| formula | symmetry | case | theory | remark | result |
|---|---|---|---|---|---|
| YGaO3 | C2/c | at 300 K | r2SCAN | - | frequency below which heat is carried (50%) 60 cm-1; frequency below which heat is carried (90%) 188 cm-1 |
| WC-type MoP | - | - | r2SCAN | - | shear modulus 146 GPa; Young's modulus 363 GPa |
| NbMnGe | P4/nmm | - | r2SCAN | - | site moments (Nb) -0.11 μB; site moments (Mn) 2.53 μB; site moments (Ge) -0.05 μB |
| RbAgPuTe3 | Cmcm | - | r2SCAN+rVV10 | - | hole mass (along c) 1.0 m_e; hole mass (along a) 1.5 m_e |
| Zr2RuGa8 | P4/mmm | - | r2SCAN | - | width of hyperbolic range 0.00 eV; mean interband ε2 from 800 to 2500 nm 32 |
| Ba2YRuO6 | Fm-3m | - | r2SCAN with spin–orbit coupling | - | orbital moments (spins along c, O) 0.003 μB; orbital moments (spins along a, O) 0.003 μB |
| Ti4O5 | I4/m | - | PBEsol | - | density of states within about 0.4 eV of the Fermi level 0.483 states/eV per atom |
| YAlGeO5(010) | Pbam | top layer 2 O, then Y, from the bulk band edges | HSE06 | - | surface electron affinity 3.19 eV |
| LaInZnTe3 | P21/m | - | Hartree-Fock | - | calculated band gap 6.54 eV |
| Ga2TeSe4 | I4/m | +2% uniaxial strain along [001] | PBEsol | - | volume 25.4 Å³/atom |
| CaMgO2 | Pnma | electrons | r2SCAN with spin–orbit coupling | - | Seebeck coefficient at 600 K (doping 1e+18 per cm³) -490 μV/K; Seebeck coefficient at 600 K (doping 1e+19 per cm³) -296 μV/K; Seebeck coefficient at 600 K (doping 1e+20 per cm³) -136 μV/K; Seebeck coefficient at 600 K (doping 1e+21 per cm³) -55 μV/K |
| KCuHF6 | P1 | - | r2SCAN | - | energy above hull 41 meV/atom; cohesive energy 3.19 eV/atom; density 3.15 g/cm³ |
| Mg6GaO8 | Fm-3m | neutral vacancy on the O sublattice (V_O), lattice site 24e, (x, y, z) = (0.23, 0, 0), at the O-rich chemical potential | r2SCAN | - | unrelaxed formation energy 2.55 eV; change of net moment -2 μB |
| Mn2Pd3 | I4/mmm | - | r2SCAN | - | colour CIELAB (L*) 83; colour CIELAB (a*) -1; colour CIELAB (b*) 0.00; colour CIELAB (C*) 1 |
| MgZrPt4Zn2 | P4/mmm | - | r2SCAN | - | states at the Fermi level 0.29 per eV per atom |
| CrPaTe4 | C2/m | - | r2SCAN+rVV10 | - | net magnetic moment 0.00 μB/atom |
| high quartz (SiO2) | - | neutral vacancy on the Si sublattice (V_Si), Si-rich growth conditions | r2SCAN | - | change of net moment 0.0 μB |
| LiTlUBr6 | P-31c | - | r2SCAN+U | - | energy above hull 16 meV/atom; density 4.80 g/cm³ |
| Ca3SiO4Br2 | P-1 | holes | r2SCAN with spin–orbit coupling | - | highest power factor over relaxation time (300 K) 9.6 ×10¹⁰ W/(m K² s); highest power factor over relaxation time (600 K) 14 ×10¹⁰ W/(m K² s); highest power factor over relaxation time (900 K) 15 ×10¹⁰ W/(m K² s) |
| ScMn4As2 | P42/mnm | - | r2SCAN | - | states at the Fermi level per eV per atom of its element (Sc 3d) 0.60; states at the Fermi level per eV per atom of its element (Mn 3d) 0.57; states at the Fermi level per eV per atom of its element (As 4s) 0.005; states at the Fermi level per eV per atom of its element (As 4p) 0.059 |
| Ca6AuBi5 | Cmmm | - | r2SCAN+rVV10 | - | volume 29.2 Å³/atom |
| Sc2Hf2CoIrCu2 | P-4m2 | - | PET-OMat-S (machine-learned potential) | without LO-TO splitting | highest zone-center phonon frequency 245 cm-1 |
| film of orthorhombic SrGd2O4(001) on cubic CsH(100) | - | - | r2SCAN+rVV10 with HSE06 band edges | 4f levels left out | valence offset (film less substrate) -0.852 eV; conduction offset (film less substrate) 1.01 eV |
| Ca2Ge0.375Si0.625O4 | Pnma | chemically disordered alloy | HSE06 | - | calculated band gap 5.69 eV |
| Mg2OsH4 | Cmcm | - | r2SCAN | - | mean electron effective mass 0.84 m_e |
| Sr4Cu3Al | Pmm2 | - | r2SCAN | - | elastic constant (C44) 19.6 GPa; elastic constant (C55) 16.4 GPa; elastic constant (C66) 14.5 GPa |
| LaAg2CuF8 | P-1 | - | HSE06 | - | calculated band gap 0.00 eV |
| TeO3 | C2/m | 600 K | r2SCAN+rVV10 | - | frequency below which heat is carried (50%) 67 cm-1; frequency below which heat is carried (90%) 194 cm-1 |
| ordered Ga0.6In0.4Bi | I-4m2 | under biaxial strain of +0.8% in the (100) plane | HSE06 | - | volume 34.9 Å³/atom |
| YMg2Cu9 | P63/mmc | - | r2SCAN | - | field gradient Vzz (Y) 5.65 ×10²¹ V/m²; field gradient's asymmetry (Y) 0.00; field gradient Vzz (Mg) 0.02 ×10²¹ V/m² |
| La3IrCuNiAl3 | P-62m | - | r2SCAN | - | density 7.184 g/cm³; mean distance to the nearest neighbour 2.794 Å; lattice constant a 7.145 Å; lattice constant c 8.492 Å; mean distance from the La site to its 11 nearest neighbours 3.202 Å |
| BaSeO4 | P21/c | at 300 K | r2SCAN | - | median free path (heat carriers) 9.4 nm; median speed (heat carriers) 1.9 km/s; median lifetime (heat carriers) 4.3 ps |